First-principles data

| compound | space group | system | method | result |
|---|---|---|---|---|
| PaBaLi$_{2}$F$_{8}$ | I$\bar{4}$, No. 82 | - | r2SCAN | nearest-neighbour Li–F distance 1.89 angstrom; nearest-neighbour Pa–F distance 2.27 angstrom; nearest-neighbour Ba–F distance 2.61 angstrom |
| RhIBr$_{2}$ | C2/m, No. 12 | - | r2SCAN+rVV10 shifted to the HSE06 gap | calculated absorption onset energy minus bandgap 0.34 eV; direct absorption edge (α = 10 μm⁻¹) 2.60 eV; α$_{dir}$(589 nm) 0.00 per μm; photovoltaic efficiency limit of a 0.5 μm film from direct optical transitions 12.2 % |
| MnHgCs$_{2}$Br$_{6}$ | Fm$\bar{3}$m, No. 225 | - | HSE06 | calculated band gap 0.86 eV |
| NaCaVF6 | P42nm | V 2p3/2 core level | HSE06 | binding energy with respect to the top of the valence band 511.68 eV |
| ZnBaSiO$_{4}$ | P6$_{3}$, No. 173 | - | r2SCAN | calculated band gap 4.29 eV |
| Al$_{16}$Rh$_{7}$Ti$_{6}$ | Fm$\bar{3}$m, No. 225 | (110) slab, terminated by TiAl$_{2}$ (out of Ti$_{2}$Al$_{2}$) over 2 Al and, on the other side, terminated by Ti (out of Ti$_{2}$Al$_{2}$) over Ti$_{2}$Rh$_{3}$Al$_{8}$ | r2SCAN | mean specific surface energy 1.87 J m⁻²; directionally averaged mean tensile surface stress f 2.0 N/m |
| PdHf$_{4}$ | I4/mmm, No. 139 | - | r2SCAN | imaginary part of the interband dielectric function at 3 eV 12; imaginary part of the interband dielectric function at 5 eV 10 |
| Co$_{5}$Ti$_{7}$Zr | Imm2, No. 44 | - | r2SCAN | V$_{zz}$(Zr) -2.33 ×10²¹ V/m²; η$_{Q}$(Zr) 0.04; magnitude of C$_{Q}$(Zr) 9.93 MHz; position of the highest-frequency peak in the zirconium NQR spectrum 2.98 MHz |